DFT results

compound; space group; case; method; remark; result
sodium monophosphide (001) surface; No. 19; 15.1 Å film; HSE06; -; surface energy σ 0.30 J/m^2
Ia-3 Sc2O3(100) on F-43m BP(100); -; -; r2SCAN+rVV10 with HSE06 band edges; -; "VBO (Sc2O3 relative to BP) -3.95 eV; CBO (Sc2O3 relative to BP) -0.21 eV"
sodium hydrosulfide; No. 160; -; optPBE-vdW; -; computed energy gap 3.29 eV
Na3Ca2EuBiSb2; No. 38; -; r2SCAN+rVV10; -; "⟨q_Bader⟩(Na) 0.77 e; ⟨q_Bader⟩(Ca) 1.41 e; ⟨q_Bader⟩(Eu) 1.25 e; ⟨q_Bader⟩(Bi) -2.12 e; ⟨q_Bader⟩(Sb) -2.12 e"
HfNbMo2; No. 123; -; r2SCAN; -; "absorption cross section per unit volume of a small sphere in water from 400 to 700 nm 15 μm²/μm³; absorption cross section per unit volume of a small sphere in water from 700 to 1350 nm 3.2 μm²/μm³"
BaAgGa2Si; No. 44; -; r2SCAN; -; "color coordinate L* 79; CIELAB a* (+ red, − green) -3; color parameter b* -1; C* 4"
ordered Mg0.5Cd0.5Se; No. 115; -; HSE06; -; atomic volume 27.7 Å3/atom
RbInOSe; No. 26; -; r2SCAN+rVV10; -; "energy above the hull (EAH) 151 meV per atom; crystal binding energy relative to isolated atoms 3.63 eV/atom; density ρ 4.32 g/cc"
CsK5O2I2; No. 65; -; r2SCAN+rVV10 shifted to the HSE06 gap; -; "computed onset energy in excess of the band gap Eg 0.28 eV; direct absorption edge (α = 10 μm⁻¹) 4.64 eV; linear absorption coefficient (direct transitions, 589 nm) 0.37 per μm; ideal solar conversion efficiency of a 0.5 micron thick PV cell without phonon-assisted absorption 14.9 %"
CsAgAlF6; No. 62; -; r2SCAN; -; "second-order elastic constant C11 70.6 GPa; second-order elastic constant C12 22.7 GPa; second-order elastic constant C13 32.2 GPa; second-order elastic constant C22 101 GPa; second-order elastic constant C23 33.2 GPa; second-order elastic constant C33 69.1 GPa"
Sr3Cu2Cd2P4; No. 164; -; r2SCAN; -; electron effective mass m* 0.62 m_0
Cr2Ni5Rh2; P-1; -; r2SCAN; -; "electric field gradient Vzz at Cr -1.46 ×10²¹ V/m²; EFG asymmetry (Cr) 0.67; magnitude of e²qQ/h at the Cr site 5.30 MHz; highest nuclear quadrupole resonance frequency of chromium 2.84 MHz; electric field gradient Vzz at Rh 3.37 ×10²¹ V/m²; EFG asymmetry (Rh) 0.52"
La2Ag2In3; C2/m; -; r2SCAN; -; computed energy gap 0.00 eV
TlIn7P8; R3m; -; r2SCAN+rVV10; -; net spin moment 0.00 μ_B/atom
gadolinium fluoride (100) surface; No. 62; 9.8 Å film; HSEsol; doubtful: it includes the strain energy of another functional's geometry; surface energy σ 1.05 J/m^2
Ag3Ru(NH3)6(CN)6·2H2O; No. 2; -; r2SCAN+rVV10; -; "mean Bader atomic volume of silver 24.0 Å3; mean Bader atomic volume of ruthenium 12.9 Å3; mean Bader atomic volume of carbon 12.9 Å3; mean Bader atomic volume of oxygen 18.0 Å3; mean Bader atomic volume of nitrogen 16.8 Å3; mean Bader atomic volume of hydrogen 3.0 Å3"